We ran DFT-r2SCAN on Mn4Zn2CN (P-3m1) and found that its V<sub>zz</sub> at the N nucleus is 1.33 ×10²¹ V/m², its η<sub>Q</sub>(N) is 0.25, its magnitude of the N quadrupole coupling constant is 0.657 MHz and its maximum nitrogen nuclear quadrupole resonance (NQR) frequency is 0.533 MHz.
We ran DFT-r2SCAN on AlGaZrMg (Pmmm, No. 47) and found that its V<sub>zz</sub> at the Al nucleus is 2.74 ×10²¹ V/m², its η<sub>Q</sub>(Al) is 0.90, its magnitude of the Al quadrupole coupling constant is 9.70 MHz and its maximum aluminum nuclear quadrupole resonance (NQR) frequency is 2.61 MHz.
When Rh<sub>5</sub>La<sub>2</sub>Ge<sub>4</sub> (Fmmm, No. 69) is calculated with DFT-r2SCAN, the V<sub>zz</sub> at the La nucleus is 9.77 ×10²¹ V/m², the η<sub>Q</sub>(La) is 0.90, the magnitude of the La quadrupole coupling constant is 48.7 MHz, the maximum lanthanum nuclear quadrupole resonance (NQR) frequency is 9.53 MHz, the V<sub>zz</sub> at the Ge nucleus is -10.2 ×10²¹ V/m² and the η<sub>Q</sub>(Ge) is 0.70.
When Be4B6O12Se (I-43m) is calculated with DFT-r2SCAN, the V<sub>zz</sub> at the Se nucleus is 0.00 ×10²¹ V/m².
When NbZr<sub>6</sub>Hf (Amm2, No. 38) is calculated with DFT-r2SCAN, the V<sub>zz</sub> at the Hf nucleus is -5.61 ×10²¹ V/m², the η<sub>Q</sub>(Hf) is 0.20, the magnitude of the Hf quadrupole coupling constant is 457 MHz, the maximum hafnium nuclear quadrupole resonance (NQR) frequency is 97.5 MHz, the V<sub>zz</sub> at the Nb nucleus is 2.97 ×10²¹ V/m² and the η<sub>Q</sub>(Nb) is 0.52.
We ran DFT-r2SCAN on MoNb<sub>4</sub>Ti (P-3m1, No. 164) and found that its V<sub>zz</sub> at the Ti nucleus is -0.59 ×10²¹ V/m², its η<sub>Q</sub>(Ti) is 0.00, its magnitude of the Ti quadrupole coupling constant is 3.50 MHz, its maximum titanium nuclear quadrupole resonance (NQR) frequency is 0.750 MHz, its V<sub>zz</sub> at the Mo nucleus is 1.56 ×10²¹ V/m² and its η<sub>Q</sub>(Mo) is 0.00.
We ran DFT-r2SCAN on Mg<sub>3</sub>Ca<sub>4</sub> (P6/mmm, No. 191) and found that its V<sub>zz</sub> at the Mg nucleus is 0.62 ×10²¹ V/m², its η<sub>Q</sub>(Mg) is 0.96, its magnitude of the Mg quadrupole coupling constant is 2.98 MHz and its maximum magnesium nuclear quadrupole resonance (NQR) frequency is 0.793 MHz.
We ran r²SCAN+rVV10 on CuTe<sub>2</sub>I (P2<sub>1</sub>/c, No. 14) and found that its V<sub>zz</sub> at the Cu nucleus is -1.35 ×10²¹ V/m², its η<sub>Q</sub>(Cu) is 0.93, its magnitude of the Cu quadrupole coupling constant is 7.16 MHz, its maximum copper nuclear quadrupole resonance (NQR) frequency is 4.06 MHz, its V<sub>zz</sub> at the I nucleus is -16.4 ×10²¹ V/m² and its η<sub>Q</sub>(I) is 0.86.
When ordered La<sub>3</sub>In<sub>0.5</sub>Ga<sub>0.5</sub> (P4/mmm, No. 123) is calculated with DFT-r2SCAN, the V<sub>zz</sub> at the In nucleus is 0.75 ×10²¹ V/m², the η<sub>Q</sub>(In) is 0.00, the magnitude of the In quadrupole coupling constant is 14.1 MHz, the maximum indium nuclear quadrupole resonance (NQR) frequency is 2.35 MHz, the V<sub>zz</sub> at the Ga nucleus is -0.56 ×10²¹ V/m² and the η<sub>Q</sub>(Ga) is 0.00.
We ran DFT-r2SCAN on Ta3Nb4In (P4/mmm) and found that its V<sub>zz</sub> at the Nb nucleus is 3.09 ×10²¹ V/m², its η<sub>Q</sub>(Nb) is 0.50, its magnitude of the Nb quadrupole coupling constant is 23.9 MHz, its maximum niobium nuclear quadrupole resonance (NQR) frequency is 3.90 MHz, its V<sub>zz</sub> at the In nucleus is 0.60 ×10²¹ V/m² and its η<sub>Q</sub>(In) is 0.00.
When Ti5MoNi4 (P4/mmm) is calculated with DFT-r2SCAN, the V<sub>zz</sub> at the Mo nucleus is 8.57 ×10²¹ V/m², the η<sub>Q</sub>(Mo) is 0.00, the magnitude of the Mo quadrupole coupling constant is 4.56 MHz and the maximum molybdenum nuclear quadrupole resonance (NQR) frequency is 1.37 MHz.
We ran DFT-r2SCAN on Ti4VAu3 (P4/mmm) and found that its V<sub>zz</sub> at the V nucleus is 5.85 ×10²¹ V/m², its η<sub>Q</sub>(V) is 0.00, its magnitude of the V quadrupole coupling constant is 7.35 MHz and its maximum vanadium nuclear quadrupole resonance (NQR) frequency is 1.57 MHz.